Simulation summary

orthorhombic Mn3Fe3Co2 (space group #25), 1 + 1 superlattice by LDA (remark: doubtful: the average over energy may be far from the value at the Fermi level itself, and can even change the other way) => density of states within about 0.4 eV of the Fermi level 1.154 states/eV per atom
Fm-3m Pt(100) on Cmc21 Bi2GeO5(110) by r2SCAN+rVV10 with HSE06 band edges (remark: this method failed a lab check: a barrier's change between two metals on one substrate) => electron barrier 1.86 eV, hole barrier 1.67 eV
L12 Ni3Sn by r2SCAN => density 9.76 g/cm³, energy above competing phases 8 meV/atom, cohesive energy 4.40 eV/atom, states at Fermi level 0.54 per eV per atom
orthorhombic Fe3O2F2 (space group #51) by r2SCAN+U (remark: has imaginary modes) => most imaginary phonon frequency -394 cm-1, highest phonon frequency 648 cm-1, highest longitudinal phonon frequency at gamma 644 cm-1
fcc Pt(100) contact to cubic KCl(100) by r2SCAN+rVV10 with HSE06 band edges (remark: this method failed a lab check: a barrier's change between two metals on one substrate) => electron barrier 3.29 eV, hole barrier 3.30 eV
MgZrNi (space group Cmcm) by r2SCAN => mean Bader basin volume (Mg) 16.5 Å³, mean Bader basin volume (Zr) 17.4 Å³, mean Bader basin volume (Ni) 21.6 Å³
Cs2AcU3O12 (space group R-3m) by r2SCAN => calculated band gap 0.00 eV
monoclinic TiTa2C2 (space group #15) by r2SCAN => bulk modulus 233 GPa
WZn7 (space group Fm-3m) by r2SCAN => energy of formation 0.06 eV per atom
cubic MgO (space group #225), Ti-Na pair (TiMg–NaMg) by r2SCAN => transition level above valence band (+1/0) 3.04 eV, transition level above valence band (0/-1) 4.67 eV
rhombohedral K2Cd(SeO3)2 (space group #166), N-for-O substitution (NO) by HSE06 => transition level above valence band (+1/0) 0.95 eV, transition level below conduction band (+1/0) 4.52 eV, transition level above valence band (0/-1) 2.27 eV, transition level below conduction band (0/-1) 3.20 eV
monoclinic GdAuTe2 (space group #12) by r2SCAN => density 7.97 g/cm³, energy above competing phases 97 meV/atom, cohesive energy 3.96 eV/atom
KNi5Cu3 (space group P63/mmc) by r2SCAN => density 6.43 g/cm³, energy above competing phases 358 meV/atom, cohesive energy 3.62 eV/atom, states at Fermi level 1.07 per eV per atom
monoclinic InNpCl5 (space group #15) by r2SCAN+rVV10 => hole mass (at 10° from the normal to the ab plane) 2.5 m_e, hole mass (along b) 2.8 m_e, hole mass (at 10° from a) 8.7 m_e
orthorhombic SiP (space group Cmc21) by optB86b-vdW => energy of formation -0.15 eV per atom [experiment: formation enthalpy -15 kcal/mol]
monoclinic Sr2Cu2Al (space group #15) by r2SCAN => colour CIELAB (L*) 85, colour CIELAB (a*) -1, colour CIELAB (b*) 6, colour CIELAB (C*) 6
hexagonal W2Ru3Ir3 (space group #187), neutral W-on-Ru antisite defect (WRu), 24-atom cell by PBEsol => density of states within about 0.4 eV of the Fermi level 0.630 states/eV per atom
monoclinic La2AlCrO6 (space group #12), at 300 K by r2SCAN+U => cubic forces at classical thermal displacements percent of harmonic 13, four phonon percent of heat carrying phonons scattering 11, tunnelling percent of conductivity 10
Zn(NH3)2Cl (space group C2/c) by r2SCAN+rVV10 => mean Bader basin volume (Zn) 20.0 Å³, mean Bader basin volume (N) 15.6 Å³, mean Bader basin volume (H) 3.2 Å³, mean Bader basin volume (Cl) 31.7 Å³
tetragonal CsNaTe (space group #129), Cs-on-Na antisite defect (CsNa), in the growth that favours it most by r2SCAN+rVV10 with HSE06 band edges => formation energy with Fermi level in mid gap 0.84 eV
tetragonal Ca2NiPt3Ge4 (space group #115) by r2SCAN => electrons per atom (filled shells, Ni 3d) 8.9, band centre from the Fermi level (filled shells, Ni 3d) -1.83 eV, electrons per atom (filled shells, Pt 5d) 9.0, band centre from the Fermi level (filled shells, Pt 5d) -4.07 eV, electrons per atom (filled shells, Ge 4s) 1.5, band centre from the Fermi level (filled shells, Ge 4s) -9.18 eV
zinc-blende BeS (space group F-43m), interstitial H, in the growth that favours it most by r2SCAN with HSE06 band edges => formation energy with Fermi level at valence band top (charge +1) 0.62 eV, formation energy with Fermi level at valence band top (charge 0) 3.38 eV, formation energy with Fermi level at valence band top (charge -1) 5.46 eV
monoclinic NaNbO2F2 (space group #14) by r2SCAN+rVV10, averaged at 300 K => mean hole mass 6.39 mₑ
Er2Rh3Ge5 (space group C2/c) by r2SCAN (remark: 4f levels left out) => calculated band gap 0.00 eV
Yb on InAs(110) by r2SCAN with HSE06 band edges (remark: this method failed a lab check: a barrier's change between two contacts on one III–V crystal; this method failed a lab check: a barrier's change between two nitrides or other such compounds on Si or Ge) => electron barrier -0.64 eV, hole barrier 0.89 eV
Sr8Pd2Au (space group C2/m) by r2SCAN => states at Fermi level with spin-orbit coupling 0.65 per eV per atom
tetragonal AgCd2BSe4 (space group #82) by PET-MAD-S 1.6 (machine-learned potential) => energy of formation -0.43 eV per atom
rhombohedral ordered Zr0.75Ti0.25N (space group #166) by r2SCAN => spread of the superconducting gap over the Fermi surface in r2SCAN, with any correction for spin-orbit coupling 34 %, London penetration depth without defects in r2SCAN, with any correction for spin-orbit coupling 38 nm, coherence length without defects in r2SCAN, with any correction for spin-orbit coupling 43 nm, product of λ and the phonons' mean square energy in r2SCAN, with any correction for spin-orbit coupling 1166 meV², logarithmic mean energy of the phonons that couple in r2SCAN, with any correction for spin-orbit coupling 29.1 meV
tetragonal Ti2MnGa2 (space group #127) by r2SCAN => mean field temperature 889 K, Curie Weiss temperature 889 K, magnon bandwidth 285 meV
rhombohedral BaNiIrGa (space group #160) by r2SCAN => permittivity at 633 nm (ε1) -3.1, permittivity at 633 nm (ε2) 14
monoclinic Ag3BiBr2Cl6 (space group #12) by HSE06 => calculated band gap 0.27 eV
tetragonal CsGa2Bi2 (space group #139) by r2SCAN+rVV10 => quadrupole coupling size (Ga) 8.56 MHz, highest NQR line (Ga) 4.28 MHz, field gradient Vzz (Bi) -16.7 ×10²¹ V/m², field gradient's asymmetry (Bi) 0.00, quadrupole coupling size (Bi) 171 MHz, highest NQR line (Bi) 28.5 MHz